When a substitutional Tl impurity at the Pb site in rhombohedral Pb4PtTi3O12 (R3c) is calculated with r²SCAN, the defect's Huang-Rhys factor is 21.7. We ran r²SCAN on Tl on Pb's site in Pb3Ta2Nb2O13 (Pmma) and found that its defect's Huang-Rhys factor is 19.5.